DFT results

Calculations on tetragonal La6Fe9Al5 (001) in #140 with RPBE (remark: on (001), next to Al and La, at a higher saddle than the lowest, with the bond at 1.31 Å) yield a DFT-RPBE transition state energy for dissociative chemisorption of N2 of -0.543 eV.